First-principles data

* Pt5Ni7 (space group #21): MACE-MPA-0 (machine-learned potential) E_f -0.04 eV/atom
* hexagonal Ni2P: revTPSS E_f -0.51 eV/atom [lab value: formation enthalpy = -44 kcal/mol (298 K)]